Simulation summary

compound; space group; method; clamped-ion permittivity ε_∞ computed with the r2SCAN functional; experiment
stannite CuZn2GaSe4; I-42m; r²SCAN; 7.62; -
olivine NaYGeO4; -; r²SCAN; 3.07; -
alpha-strontium aluminate; -; r²SCAN; 2.75; -
2H-aluminium phosphide; -; r²SCAN; 7.38; AlP (cubic, F-43m): electronic permittivity 7.6
Nb3TeI3Cl4; P3m1, No. 156; r²SCAN; 7.09; -
chalcopyrite-type zinc tin antimonide; -; r²SCAN; 17.95; -